- Mn4As3 (C2/m): DFT-r2SCAN (remark: the magnetic order is undecided) total magnetization per formula unit 4.2 μ_B
- cubic intermetallic FeIrMn2 (Fm-3m): MS2 (remark: another spin order may be lower) magnetic moment 7.06 μB/formula unit
- monoclinic Cs2PuBrCl5 (Cm): DFT-PBEsol (remark: another spin order may be lower) net moment per formula unit 4.00 μB
- triclinic copper silver phosphide (CuAgP4) (P-1): DFT-r2SCAN net magnetic moment 0.00 μB per formula unit
- tetragonal intermetallic LaRhAl6 (P4/mmm): DFT-r2SCAN total magnetic moment 0.00 μB/formula unit
- cubic praseodymium gallium carbide (Pr3GaC) (Pm-3m): WC (remark: another spin order may be lower) total spin moment per formula unit 7.39 μB
- tetragonal Cs2NiPdC4N4Br2 (I4/mmm): DFT (LDA) (remark: another spin order may be lower) magnetic moment 2.00 μB per formula unit
- triclinic platinum rhodium selenide (Pt3Rh4Se13) (P1): r2SCAN+rVV10 magnetic moment 0.00 μB per formula unit
- orthorhombic yttrium zirconium telluride (YZr2Te3) (Pmm2): r2SCAN+rVV10 (remark: the magnetic order is undecided) net magnetic moment 0.05 μB per formula unit
- tetragonal titanium tin oxide (Ti3SnO8) (P-4m2): r2SCAN+U total spin moment 0.00 μB/formula unit
- orthorhombic tantalum nitride (Ta3N2) (Pbcn): DFT-r2SCAN net moment per formula unit 0.00 μB
- monoclinic intermetallic Co2Cu2Ni (C2/m): DFT-HSE06 (remark: doubtful: it relaxed to a cell whose proportions differ from the given one's by over 8%; another spin order may be lower) magnetic moment per formula unit 4.94 μB